First-principles data

formula & symmetry & method & remark & net magnetic moment [μB per formula unit] \\
\hline
Cs4Pt & Cmcm & r²SCAN & the magnetic order is undecided & 0.21 \\
Na3Ce2PuS6 & C2/m & r²SCAN & - & 0.00 \\
Cu$_4$GeS$_4$ & P2$_1$/c & r²SCAN & - & 0.00 \\
AgAl3Te5 & P1 & r²SCAN & - & 0.00 \\